Within r²SCAN, Mg2Pt4CuSi3 (P-4m2) is found to have an abs(CQ) for Cu of 14.1 MHz and a frequency of the uppermost Cu NQR line of 7.03 MHz.